Simulation summary

HSE03 predicts that cubic FeIr3 intermetallic in Pm-3m has an average DOS within approximately ±0.2 eV of the Fermi level of 0.633 states/eV per atom, a spin polarization around the Fermi energy of 16.33 % and a maximum local spin moment of 3.550 μ_B.
DFT (r2SCAN) gives tetragonal ordered Ba0.25Sr0.75In in P4/mmm an elastic stiffness constant C11 of 62.7 GPa, an elastic stiffness constant C12 of 3.5 GPa, an elastic stiffness constant C13 of 21.2 GPa, an elastic stiffness constant C33 of 46.6 GPa, an elastic stiffness constant C44 of 26.7 GPa and an elastic stiffness constant C66 of 10.2 GPa.
DFT (r2SCAN) predicts that cubic CaZrAl4 intermetallic in F-43m has a real relative permittivity (n² − k²) at 633 nm of 17 and an optical dielectric constant (imaginary part, 633 nm) of 37.
PET-OMat-S (machine-learned potential) gives rhombohedral CaPd4In2Sn intermetallic in R-3m a bulk modulus B0 of 89 GPa.
r2SCAN+rVV10 predicts that cubic Tl2HfCl6 (thallium hafnium chloride) in Fm-3m has an electric field gradient (EFG) Vzz at thallium nuclei of 0.00 ×10²¹ V/m², an electric field gradient (EFG) Vzz at hafnium nuclei of 0.00 ×10²¹ V/m², an electric field gradient (EFG) Vzz at chlorine nuclei of 3.47 ×10²¹ V/m², a chlorine electric field gradient (EFG) asymmetry parameter of 0.00, a modulus of the chlorine nuclear quadrupole coupling e²Qq/h of 6.85 MHz and a highest-frequency Cl NQR line of 3.42 MHz.
rVV10 predicts that monoclinic Hf3TaS2Te5Se in Pm has an average DOS within approximately ±0.4 eV of the Fermi level of 0.409 states/eV per atom.
hybrid DFT (HSE06) gives monoclinic lithium iron indium oxide (Li3FeIn2O6) in C2/m a largest absolute integrated magnetization in any Fe atomic sphere of 4.07 μ_B and a largest absolute integrated magnetization in any O atomic sphere of 0.10 μ_B.
DFT (r2SCAN) predicts that Ca3YPd4 in P4/mmm has a small-sphere absorption in water over the 400–700 nm range of 38 μm²/μm³ and a small-sphere absorption in water over the 700–1350 nm range of 4.0 μm²/μm³.
r2SCAN+rVV10 predicts that tetragonal barium silver arsenide (BaAgAs) in I4_1md has an average Ba Bader charge of 1.33 e, an average Ag Bader charge of -0.23 e and an average As Bader charge of -1.10 e.
PBEsol+D3 gives triclinic C22H32Te4 in P-1 an electron effective mass of 2.56 mₑ.
DFT (r2SCAN) gives tetragonal barium praseodymium zinc oxide (BaPr2ZnO5) in I4/mcm an electron DOS effective mass of 0.85 mₑ, an effective density of states in the conduction band at 300 K of 2e+19 cm^-3, a spacing of the two lowest CBs of 0.91 eV, a valence-band hole effective mass of 1.5 mₑ, a valence band DOS mass of 2.5 mₑ and a NV (300 K) of 1e+20 cm^-3.
DFT (PBEsol) predicts that tetragonal Y2CoNiB2N2 in P-4m2 has a bulk modulus B0 of 204 GPa.